First-principles data

Crystal & Space group & Theory & Nearest neighbours (C–C) [Å] & Nearest neighbours (Ni–C) [Å] & Nearest neighbours (La–C) [Å] \\
\hline
LaNiC2 & Amm2 & r2SCAN & 1.36 & 1.97 & 2.81 \\